Formula  Space group  Case  Method  Result
strontium zirconium titanium oxide Sr2ZrTiO6  C2/m, #12  -  DFT-r2SCAN  shear modulus (VRH average) 67.42 GPa; isotropic Young's modulus in the Voigt–Reuss–Hill (VRH) scheme 179.0 GPa; Hill-averaged Poisson ratio 0.327; longitudinal wave velocity of the polycrystalline aggregate 7.054 km/s; speed of sound (shear waves, polycrystal) 3.574 km/s
intermetallic Zr2Pt7  C2/m, #12  -  MACE-MPA-0 (machine-learned potential)  shear modulus (VRH average) 65.33 GPa; isotropic Young's modulus in the Voigt–Reuss–Hill (VRH) scheme 176.0 GPa; Hill-averaged Poisson ratio 0.347; longitudinal wave velocity of the polycrystalline aggregate 4.107 km/s; speed of sound (shear waves, polycrystal) 1.989 km/s; θD from elastic constants 257.3 K
rubidium sodium tantalum oxide Rb2NaTa3O9  P-3m1, #164  on the lattice of K2NaTa3O9  MACE-MPA-0 (machine-learned potential)  shear modulus (VRH average) 118.3 GPa; isotropic Young's modulus in the Voigt–Reuss–Hill (VRH) scheme 295.8 GPa; second-order elastic constant C11 350.4 GPa; second-order elastic constant C12 111.6 GPa; second-order elastic constant C13 131.4 GPa; second-order elastic constant C33 325.8 GPa
intermetallic Y6Ir4AgAu  I4/mmm, #139  -  MACE-MPA-0 (machine-learned potential)  shear modulus (VRH average) 33.59 GPa; isotropic Young's modulus in the Voigt–Reuss–Hill (VRH) scheme 90.74 GPa; second-order elastic constant C11 153.2 GPa; second-order elastic constant C12 73.17 GPa; second-order elastic constant C13 81.87 GPa; second-order elastic constant C33 133.0 GPa
calcium silver phosphide CaAg4P2  Cmmm, #65  -  PET-MAD-S 1.6 (machine-learned potential)  shear modulus (VRH average) 23.71 GPa; isotropic Young's modulus in the Voigt–Reuss–Hill (VRH) scheme 64.52 GPa; Hill-averaged Poisson ratio 0.360; longitudinal wave velocity of the polycrystalline aggregate 3.984 km/s; speed of sound (shear waves, polycrystal) 1.861 km/s; θD from elastic constants 235.9 K
CdCu2SiSe3Te  Cm, #8  at 0.5 GPa  DFT-PBEsol  shear modulus (VRH average) 24.18 GPa; isotropic Young's modulus in the Voigt–Reuss–Hill (VRH) scheme 64.81 GPa; Hill-averaged Poisson ratio 0.340; longitudinal wave velocity of the polycrystalline aggregate 4.191 km/s; speed of sound (shear waves, polycrystal) 2.064 km/s
intermetallic TiCu3  Pm-3m, #221  -  MACE-MPA-0 (machine-learned potential)  shear modulus (VRH average) 29.43 GPa; isotropic Young's modulus in the Voigt–Reuss–Hill (VRH) scheme 81.20 GPa; second-order elastic constant C11 126.7 GPa; second-order elastic constant C12 104.8 GPa; second-order elastic constant C44 55.51 GPa; Hill-averaged Poisson ratio 0.379
MoTiCN  P-3m1, #164  -  PET-OMat-S (machine-learned potential)  shear modulus (VRH average) 150.5 GPa; isotropic Young's modulus in the Voigt–Reuss–Hill (VRH) scheme 381.9 GPa; second-order elastic constant C11 449.7 GPa; second-order elastic constant C12 147.7 GPa; second-order elastic constant C13 172.3 GPa; second-order elastic constant C33 624.5 GPa